First-principles data

| Crystal | Symmetry | Case | Theory | Remark | Result |
|---|---|---|---|---|---|
| Cr2C | Pbcn | (023) surface, ending in Cr2C over Cr2C | r2SCAN | - | γ_surf 2.87 J/m^2 |
| ZrIr2In intermetallic | I4/mmm, tetragonal | - | PET-OMAD-S (machine-learned potential) | - | lowest zone-center optical phonon frequency (negative if imaginary) 123.2 1/cm |
| ordered MgS0.6Se0.4 | Cm, monoclinic | -1.2% equibiaxial strain in (001) | PBEsol | - | lowest zone-center optical phonon frequency (negative if imaginary) 59.24 1/cm; average high-frequency dielectric constant 4.415; n_∞ (orientational average) 2.101 |
| InP (indium(III) phosphide) | - | vacancy–Sn defect pair (Vac_In–Sn_In) | HSE06 | Sn_In–v_In(+1) can rearrange into a lower defect; Sn_In–v_In can rearrange into a lower defect; another spin is within 0.1 eV | defect magnetic moment μ in the q = +1 state 1 μB |
| Ti2RuNi2Ag5 intermetallic | P4/mmm, tetragonal | - | HSE06 | - | net magnetic moment μ 0.66 μB/atom |
| Ba2Zn4GeSi3 | P-4m2 | - | r2SCAN | - | D(E_F) 0.26 per eV per atom |
| LiBa2Fe2N3 (lithium barium iron nitride) | C2/c, monoclinic | (110) surface plane, outermost layer N, subsurface Fe | r2SCAN | - | γ_surf 0.91 J/m^2 |
| C5H10F2N2 | C2/c, monoclinic | - | r2SCAN+rVV10 | - | C46 2.2 GPa |